Computed values

In0.6875Al0.3125As0.1875P0.8125/In0.9375Ga0.0625P0.8125Sb0.1875 on InP(001); HSE06 + spin-orbit coupling; conduction band discontinuity ΔE_c (positive if higher in In0.9375Ga0.0625P0.8125Sb0.1875): -0.381 eV; valence band discontinuity ΔE_v (positive if higher in In0.6875Al0.3125As0.1875P0.8125): -0.405 eV; calculated bandgap of In0.6875Al0.3125As0.1875P0.8125: 1.697 eV; calculated bandgap of In0.9375Ga0.0625P0.8125Sb0.1875: 0.912 eV
junction between In0.25Ga0.75As0.3125Sb0.6875 and In0.25Al0.75As0.1875Sb0.8125, pseudomorphic on InAs(001); HSE06 + spin-orbit coupling; conduction band discontinuity ΔE_c (positive if higher in In0.25Al0.75As0.1875Sb0.8125): 0.792 eV; valence band discontinuity ΔE_v (positive if higher in In0.25Ga0.75As0.3125Sb0.6875): 0.252 eV; calculated bandgap of In0.25Ga0.75As0.3125Sb0.6875: 0.336 eV; calculated bandgap of In0.25Al0.75As0.1875Sb0.8125: 1.38 eV
junction between In0.125Al0.4375Ga0.4375As and GaAs, pseudomorphic on GaAs(001); HSE06 + spin-orbit coupling; conduction band discontinuity ΔE_c (positive if higher in GaAs): -0.253 eV; valence band discontinuity ΔE_v (positive if higher in In0.125Al0.4375Ga0.4375As): -0.189 eV; calculated bandgap of In0.125Al0.4375Ga0.4375As: 1.746 eV; calculated bandgap of GaAs: 1.304 eV
junction between MgSe and ZnSe, pseudomorphic on MgS0.45Se0.55(001); HSE06 + spin-orbit coupling; conduction band discontinuity ΔE_c (positive if higher in ZnSe): -0.468 eV; valence band discontinuity ΔE_v (positive if higher in MgSe): -0.943 eV; calculated bandgap of MgSe: 3.54 eV; calculated bandgap of ZnSe: 2.13 eV
junction between Ge and ZnSSe (62.5% Se), pseudomorphic on GaAs(110); HSE06 + spin-orbit coupling (remark: this method failed a lab check: barrier for electrons); conduction band discontinuity ΔE_c (positive if higher in ZnS0.375Se0.625): 0.00576 eV
junction between SiGe (75% Ge) and SiGe (40.625% Ge), pseudomorphic on Si0.25Ge0.75(001); HSE06 + spin-orbit coupling; conduction band discontinuity ΔE_c (positive if higher in Si0.59375Ge0.40625): -0.355 eV; valence band discontinuity ΔE_v (positive if higher in Si0.25Ge0.75): 0.203 eV; calculated bandgap of Si0.25Ge0.75: 0.925 eV; calculated bandgap of Si0.59375Ge0.40625: 0.772 eV
AlN/Al0.25Ga0.75N on GaN(0001); HSE06 + spin-orbit coupling; conduction band discontinuity ΔE_c (positive if higher in Al0.25Ga0.75N): -1.093 eV; calculated bandgap of AlN: 5.080 eV; calculated bandgap of Al0.25Ga0.75N: 3.683 eV
junction between InAs and In0.25Al0.75As0.1875Sb0.8125, pseudomorphic on AlAs0.25Sb0.75(001); HSE06 + spin-orbit coupling; conduction band discontinuity ΔE_c (positive if higher in In0.25Al0.75As0.1875Sb0.8125): 1.30 eV; valence band discontinuity ΔE_v (positive if higher in InAs): -0.300 eV; calculated bandgap of InAs: 0.307 eV; calculated bandgap of In0.25Al0.75As0.1875Sb0.8125: 1.31 eV
junction between Cd0.125Mg0.875S0.625Se0.375 and InP, pseudomorphic on InP(110); HSE06 + spin-orbit coupling (remark: this method failed a lab check: barrier for electrons); conduction band discontinuity ΔE_c (positive if higher in InP): -0.584 eV
junction between AlAs and GaAsP (37.5% P), pseudomorphic on GaAs(001); HSE06 + spin-orbit coupling; conduction band discontinuity ΔE_c (positive if higher in GaAs0.625P0.375): 0.111 eV; valence band discontinuity ΔE_v (positive if higher in AlAs): -0.477 eV; calculated bandgap of AlAs: 1.971 eV; calculated bandgap of GaAs0.625P0.375: 1.605 eV
Si0.0625Ge0.9375/Si0.875Sn0.125 on Ge(001); HSE06 + spin-orbit coupling; conduction band discontinuity ΔE_c (positive if higher in Si0.875Sn0.125): -0.488 eV; calculated bandgap of Si0.0625Ge0.9375: 0.760 eV
junction between In0.25Al0.125Ga0.625N and AlGaN (68.75% Al), pseudomorphic on GaN(0001); HSE06 + spin-orbit coupling; conduction band discontinuity ΔE_c (positive if higher in Al0.6875Ga0.3125N): 1.381 eV; calculated bandgap of In0.25Al0.125Ga0.625N: 2.449 eV; calculated bandgap of Al0.6875Ga0.3125N: 4.447 eV
junction between Al0.1875Ga0.8125As0.75P0.25 and In0.375Al0.25Ga0.375As, pseudomorphic on GaAs(001); HSE06 + spin-orbit coupling; conduction band discontinuity ΔE_c (positive if higher in In0.375Al0.25Ga0.375As): -0.346 eV; valence band discontinuity ΔE_v (positive if higher in Al0.1875Ga0.8125As0.75P0.25): -0.183 eV; calculated bandgap of Al0.1875Ga0.8125As0.75P0.25: 1.73 eV; calculated bandgap of In0.375Al0.25Ga0.375As: 1.20 eV
junction between PbTiO3 and CaHfO3, pseudomorphic on CaHfO3(001); a dielectric-dependent hybrid + spin-orbit coupling (remark: this method failed a lab check: barrier for electrons); conduction band discontinuity ΔE_c (positive if higher in CaHfO3): 2.852 eV
junction between InAlAs (6.25% In) and In0.375Al0.625As0.4375P0.5625, pseudomorphic on GaAs(001); HSE06 + spin-orbit coupling; conduction band discontinuity ΔE_c (positive if higher in In0.375Al0.625As0.4375P0.5625): 0.031 eV; valence band discontinuity ΔE_v (positive if higher in In0.0625Al0.9375As): 0.045 eV; calculated bandgap of In0.0625Al0.9375As: 1.923 eV; calculated bandgap of In0.375Al0.625As0.4375P0.5625: 1.999 eV
GaAs0.875Sb0.125/Al0.5625Ga0.4375As on GaAs(001); HSE06 + spin-orbit coupling; conduction band discontinuity ΔE_c (positive if higher in Al0.5625Ga0.4375As): 0.356 eV; valence band discontinuity ΔE_v (positive if higher in GaAs0.875Sb0.125): 0.543 eV; calculated bandgap of GaAs0.875Sb0.125: 1.057 eV; calculated bandgap of Al0.5625Ga0.4375As: 1.956 eV